DFT results

- In2Se3-oct/GeBi<sub>2</sub>Te<sub>4</sub> heterobilayer: r²SCAN+rVV10 (remark: unreliable, as it has next to no gap) binding energy per unit area 14.03 meV/Å^2, d<sub>interlayer</sub> 3.502 angstrom, interface dipole barrier 0.168 eV
- K3Na3N2O8 (space group Pbcn): HSE06 calculated minimum direct band gap 6.24 eV, calculated SOC-corrected band gap 6.24 eV
- Y3O4Cl (space group Cmcm), at 300 K: r2SCAN κ<sub>ph</sub> 4.4 W/m·K, phonon thermal conductivity of the isotopically pure crystal 4.5 W/m·K, lattice contribution to the thermal conductivity with 100 nm grains 3.6 W/m·K, lattice thermal diffusivity α<sub>L</sub> 2.2 mm²/s, C<sub>V</sub> per unit volume 2.01 MJ/(m³ K), C<sub>v</sub>-weighted anharmonic phonon linewidth as % of frequency 2.7
- CuFe<sub>2</sub>Y<sub>5</sub> (space group No. 140): r2SCAN site-resolved magnetic moment (Fe) 2.44 μ_B, site-resolved magnetic moment (Cu) -0.06 μ_B
- PtTaZr (space group No. 129): r2SCAN lowest zone-center optical phonon frequency (negative if imaginary) 53.38 cm⁻¹
- KGeF2Cl (space group P21/m), neutral K interstitial, 40-atom cell, from the pure elements: SCAN+rVV10 (remark: doubtful: it includes the strain energy of another functional's geometry) ΔE<sub>f</sub> -0.3 eV
- AgBaTeF(101) (space group No. 129), Ba-terminated, with AgF beneath, from the bulk band edges: r²SCAN+rVV10 E<sub>vac</sub> − E<sub>VBM</sub> 3.1 eV
- IrMo<sub>2</sub>Nb<sub>3</sub> (space group No. 65): r2SCAN Fermi-level density of states 0.43 per eV per atom
- wurtzite ZnO (space group No. 186), Zn 2p level, reference: zinc, in space group 194: r2SCAN binding energy E<sub>B</sub> (E<sub>VBM</sub> = 0) 1019.92 eV, shift in binding energy -1.88 eV, core-level shift in the initial-state approximation -3.92 eV, screening contribution to the core-level shift 2.05 eV
- rutile-type RuO<sub>2</sub>(110), 6.3 Å thick film: HSE06 electron work function 6.2 eV [measured: RuO2 (P42/mnm): work function = 4.9 eV]
- Zn<sub>5</sub>RhZr<sub>6</sub> (space group No. 71): r2SCAN ρλ product along the least favorable axis 31.8 ×10⁻¹⁶ Ω m²
- Pd<sub>2</sub>V<sub>3</sub> (space group No. 139): r2SCAN calculated E<sub>g</sub> 0.0 eV